DFT results

monoclinic Ba6Te5Se in C2/m, No. 12, at 600 K / r2SCAN+rVV10 / 3rd-order/2nd-order force ratio in percent for thermal displacements with classical statistics: 28 / four-phonon share of heat-carrying phonon scattering in per cent: 21